Calculated properties

Task: estimate the r²SCAN+rVV10 result for NpBiRb₂Te₄ (P2/m, no. 10).
Answer: formation enthalpy -1.07 eV per atom

Task: estimate the DFT (r2SCAN) result for RuMnSrAs₂ (I4̄m2, no. 119).
Answer: formation enthalpy -0.74 eV per atom